According to r2SCAN+U+rVV10, Ni₃O₅H₄ (space group P3̄m1) has a total magnetic moment of 0.00 μB/formula unit.
At the r2SCAN+rVV10 level, W₂DyCsO₈ (space group P2/c) (remark: 4f moments left out) shows a total magnetic moment of 0.00 μB/formula unit.
At the r2SCAN level, SnTiCu₂ (space group Fm3̄m) shows a total magnetic moment of 0.00 μB/formula unit.
At the PBE level, Nb₂Ba₆O₁₁ (space group P1) shows a total magnetic moment of 0.00 μB/formula unit.
According to r2SCAN+D4, CdAs2Cl2 (space group R-3m) has a total magnetic moment of 0.00 μB/formula unit.
At the r2SCAN+rVV10 level, CoPt2IrTe6 (space group Pmn21) shows a total magnetic moment of 0.23 μB/formula unit.
According to r2SCAN, Ba2Mn3Sb2O2 (space group I4/mmm) has a total magnetic moment of 0.00 μB/formula unit.
At the r2SCAN level, CoFe₄SiB₂ (space group I4/mcm) shows a total magnetic moment of 10.12 μB/formula unit.
At the r2SCAN level, NiCoLaAs₂ (space group I4̄m2) (remark: other calculations of this phase find no net moment) shows a total magnetic moment of 1.58 μB/formula unit.
At the r2SCAN level, LiSr2Ir3 (space group R-3m) shows a total magnetic moment of 1.33 μB/formula unit.
At the PBE level, CoFe (space group R-3m) shows a total magnetic moment of 3.92 μB/formula unit.
At the PBE level, SnCoO₃ (space group R3c) (remark: not the ground state) shows a total magnetic moment of 3.01 μB/formula unit.
According to PBEsol, K₂H₄CoSe₂O₁₀ (space group P1̄) (remark: other calculations of this phase find no net moment) has a total magnetic moment of 3.00 μB/formula unit.
According to HSE06, PdMnTe₄ (space group P2/m) has a total magnetic moment of 3.24 μB/formula unit.
According to r2SCAN+rVV10, CaGeN (space group P4/nmm) has a total magnetic moment of 0.00 μB/formula unit.
According to HSE06, YNaO₂ (space group C2/c) has a total magnetic moment of 0.00 μB/formula unit.
At the r2SCAN level, Mn5GaS8 (space group F-43m) shows a total magnetic moment of 12.00 μB/formula unit.
At the HSE06 level, MnBaSO (space group P2₁/m) shows a total magnetic moment of 0.00 μB/formula unit.
At the r2SCAN+U level, Fe₂BiSbO₆ (space group Cm) shows a total magnetic moment of 0.00 μB/formula unit.
According to r2SCAN+U, CrCuSrF₆ (space group P2₁2₁2₁) (remark: the magnetic order is undecided) has a total magnetic moment of 3.00 μB/formula unit.
At the r2SCAN+rVV10 level, Ag4TeS (space group P21) shows a total magnetic moment of 0.00 μB/formula unit.
According to r2SCAN, TiP-type ZrAs has a total magnetic moment of 0.00 μB/formula unit.
At the r2SCAN+rVV10 level, InNi₂Ti₂ (space group P4₂/mnm) shows a total magnetic moment of 0.00 μB/formula unit.
According to r2SCAN+rVV10, InHg₂CuSe₄ (space group I4̄2m) has a total magnetic moment of 0.00 μB/formula unit.